Q: What does Stillinger-Weber (force field) give for tetragonal ZnHgCd2S4 (P-4m2)?
A: The unit cell volume is 188.2 Å³, the number of formula units Z is 1 and the volume per atom is 23.53 Å³.

Q: What does r2SCAN+U+rVV10 give for orthorhombic VLaO3 (Pnma)?
A: The unit cell volume (20 atoms) is 240.6 Å³.

Q: What does DFT-r2SCAN give for orthorhombic WErB4 (Pbam)?
A: The unit cell volume (Z = 4) is 250.1 Å³.

Q: What does DFT-HSE06 give for monoclinic Zr16Pb15TeO48 (Cm)?
A: The unit cell volume is 2312 Å³, the number of atoms in the cell is 160 and the volume per atom is 14.45 Å³.

Q: What does PET-OMat-S (machine-learned potential) give for HfSi2O6 (C222)?
A: The unit cell volume (18 atoms) is 310.0 Å³.

Q: What does PET-OMAD-S (machine-learned potential) give for trigonal GaIn2As3 (P3m1)?
A: The unit cell volume is 158.6 Å³, the number of formula units Z is 1 and the volume per atom is 26.44 Å³.

Q: What does DFT-PBEsol give for orthorhombic PbTi2Ba3O9 (Cmmm)?
A: The unit cell volume is 407.1 Å³, the number of formula units Z is 2 and the volume per atom is 13.57 Å³.

Q: What does MS0 give for orthorhombic Al2GaBP4 (Pmm2)?
A: The unit cell volume is 144.5 Å³ and the number of formula units Z is 1.

Task: estimate the r2SCAN+rVV10 result for tetragonal AgHf2 (I4/mmm).
Answer: unit cell volume (Z = 2) 121.1 Å³ and volume per atom 20.19 Å³

Task: estimate the r2SCAN+U result for monoclinic Co2Mg5O7 (C2/m).
Answer: unit cell volume (28 atoms) 263.8 Å³

Q: What does DFT-r2SCAN give for hexagonal HgCeRbO3 (P-62m)?
A: The unit cell volume (Z = 2) is 231.5 Å³.

Q: What does DFT-PBEsol give for orthorhombic CsO (Immm)?
A: The unit cell volume (8 atoms) is 203.1 Å³ and the volume per atom is 25.39 Å³.